Computed values

Task: estimate the r2SCAN result for SrCu₃Ga₂ intermetallic (space group Cmmm).
Answer: ρ 6.87 g/cm^3, energy above the convex hull of competing phases 64 meV per atom, cohesive energy Ec 3.43 eV/atom and total density of states (TDOS) at EF 0.41 per eV per atom

Q: What does r2SCAN+rVV10 give for Sn₀.₃₈In₀.₃₆Ga₀.₂₆O₁.₆₉ glass (remark: a learned potential made the glass)?
A: The mass density is 6.41 g/cm^3.

Task: estimate the r2SCAN+rVV10 result for the yttrium aluminum selenide YAlSe₃ (space group Pm).
Answer: ρ 4.22 g/cm^3, energy above the convex hull of competing phases 25 meV per atom and cohesive energy Ec 4.80 eV/atom

Task: estimate the r2SCAN+rVV10 result for PdGaF7 (space group Imma).
Answer: ρ 4.39 g/cm^3, energy above the convex hull of competing phases 63 meV per atom and cohesive energy Ec 3.54 eV/atom

Q: What does r2SCAN give for CuSr₂SF₃ (space group P4/nmm)?
A: The ρ is 4.71 g/cm^3, the energy above the convex hull of competing phases is 6 meV per atom and the cohesive energy Ec is 5.00 eV/atom.

Q: What does r2SCAN+rVV10 give for SrBi₂ intermetallic (space group Cmcm)?
A: The ρ is 8.41 g/cm^3.

Q: What does r2SCAN give for FeSi₂₂O₄₈P (space group P1)?
A: The ρ is 2.67 g/cm^3, the energy above the convex hull of competing phases is 19 meV per atom and the cohesive energy Ec is 6.36 eV/atom.

Q: What does r2SCAN+U give for Cr2ZrO7 (space group Pnnm)?
A: The ρ is 2.79 g/cm^3.

Task: estimate the r2SCAN result for ScAg₄Sn intermetallic (space group P6/mmm).
Answer: ρ 8.50 g/cm^3

Task: estimate the r2SCAN result for the strontium tin niobium nitride SrSnNbN₃ (space group Pnma).
Answer: ρ 5.08 g/cm^3, energy above the convex hull of competing phases 160 meV per atom and cohesive energy Ec 5.04 eV/atom

Task: estimate the r2SCAN result for Au3PSe4 (space group P-3m1).
Answer: ρ 5.78 g/cm^3, energy above the convex hull of competing phases 114 meV per atom and cohesive energy Ec 2.98 eV/atom

Q: What does r2SCAN+U give for the lanthanum yttrium nickel oxide LaYNi₂O₇ (space group Imma)?
A: The ρ is 6.05 g/cm^3.

Q: What does r2SCAN give for BaGeSi3O9 (space group P-6c2)?
A: The ρ is 4.03 g/cm^3, the energy above the convex hull of competing phases is -18 meV per atom and the cohesive energy Ec is 6.09 eV/atom.

Q: What does r2SCAN give for InGa2Zn (space group P4/mmm)?
A: The ρ is 6.736 g/cm^3, the average distance from each atom to its closest neighbor is 2.951 Å, the cell parameter a is 4.934 Å, the c is 3.236 Å and the Zn-site bond length averaged over the 14 nearest neighbours is 3.145 Å.

Q: What does r2SCAN give for BaSr3Eu2Mg2Si4O16 (space group P2/c)?
A: The ρ is 5.15 g/cm^3, the energy above the convex hull of competing phases is 2 meV per atom and the cohesive energy Ec is 6.07 eV/atom.

Task: estimate the vdW-DF3-opt2 result for PtTeSe (space group P3m1).
Answer: ρ 9.88 g/cm^3, energy above the convex hull of competing phases 7 meV per atom and total density of states (TDOS) at EF 0.36 per eV per atom

Task: estimate the r2SCAN result for the sodium magnesium titanium telluride Na₂MgTiTe₄ (space group P2/m).
Answer: ρ 4.684 g/cm^3, average distance from each atom to its closest neighbor 2.931 Å, cell parameter a 7.290 Å, b-axis lattice constant 4.098 Å, c 7.813 Å and β (conventional cell) 107.3 °

Q: What does r2SCAN give for Ni₂Ga intermetallic (space group P6₃/mmc)?
A: The ρ is 9.05 g/cm^3.

Task: estimate the r2SCAN result for the gallium silicide GaSi (space group C222₁).
Answer: ρ 4.05 g/cm^3, energy above the convex hull of competing phases 46 meV per atom, cohesive energy Ec 3.71 eV/atom and total density of states (TDOS) at EF 0.15 per eV per atom

Task: estimate the r2SCAN+rVV10 result for Si₀.₅₇B₀.₃₇Ge₀.₀₆O₁.₈₁₅ glass (remark: a learned potential made the glass).
Answer: mass density 2.141 g/cm^3, E-modulus 41.1 GPa, mean cation coordination number 3.63, average bond distance 1.550 Å and ΔE_form -2.74 eV/atom

Task: estimate the r2SCAN+U result for the cobalt gallium niobium oxide CoGaNbO₆ (space group P2₁2₁2₁).
Answer: ρ 5.07 g/cm^3 and energy above the convex hull of competing phases 183 meV per atom

Q: What does r2SCAN give for YMn₄Ga₄Al₄ intermetallic (space group I4/mmm)?
A: The ρ is 5.67 g/cm^3, the energy above the convex hull of competing phases is 57 meV per atom, the cohesive energy Ec is 3.62 eV/atom and the total density of states (TDOS) at EF is 0.45 per eV per atom.

Q: What does r2SCAN give for Al₁₈B₂₃Zr₅₉ glass (remark: a learned potential made the glass)?
A: The mass density is 5.622 g/cm^3, the mean coordination is 11.597, the average bond distance is 2.929 Å and the ΔE_form is -0.284 eV/atom.

Q: What does r2SCAN give for the titanium oxide Ti₃O (space group P312)?
A: The ρ is 4.90 g/cm^3, the energy above the convex hull of competing phases is 10 meV per atom, the cohesive energy Ec is 5.74 eV/atom and the total density of states (TDOS) at EF is 0.52 per eV per atom.

Q: What does r2SCAN give for YMn2AlC (space group Cmcm)?
A: The ρ is 5.15 g/cm^3, the cohesive energy Ec is 4.63 eV/atom and the total density of states (TDOS) at EF is 0.323 per eV per atom.

Task: estimate the r2SCAN result for In₄Sb₃Bi (space group P-43m).
Answer: ρ 5.949 g/cm^3, average distance from each atom to its closest neighbor 2.855 Å, cell parameter a 6.608 Å and Sb-site bond length averaged over the 4 nearest neighbours 2.849 Å

Task: estimate the r2SCAN+rVV10 result for Ta₀.₄₃Hf₀.₃₂Y₀.₂₅O₂.₀₉ glass (remark: a learned potential made the glass).
Answer: mass density 7.909 g/cm^3, E-modulus 108.302 GPa, mean cation coordination number 6.186, average bond distance 2.107 Å and ΔE_form -3.455 eV/atom

Q: What does PBEsol give for Zn2Cd2SSeTe2 (space group Amm2)?
A: The ρ is 5.533 g/cm^3, the average distance from each atom to its closest neighbor is 2.510 Å, the cell parameter a is 4.200 Å, the b-axis lattice constant is 8.551 Å, the c is 12.06 Å and the mean separation ⟨d⟩ between cadmium and its 4 closest neighbors is 2.684 Å.

Q: What does r2SCAN give for La₄Mg₃Fe intermetallic (space group P4/mmm)?
A: The ρ is 4.76 g/cm^3.

Task: estimate the r2SCAN+rVV10 result for Cd₅Se₄S (space group R3m).
Answer: ρ 5.46 g/cm^3, energy above the convex hull of competing phases 5 meV per atom and cohesive energy Ec 2.79 eV/atom

Q: What does LDA give for Zr6P2O (space group C2/m)?
A: The ρ is 6.84 g/cm^3, the energy above the convex hull of competing phases is 18 meV per atom and the total density of states (TDOS) at EF is 0.57 per eV per atom.

Q: What does PBEsol give for the titanium tantalum silicide TiTaSi₂ (space group P2₁/m)?
A: The ρ is 8.04 g/cm^3, the energy above the convex hull of competing phases is 55 meV per atom and the total density of states (TDOS) at EF is 0.52 per eV per atom.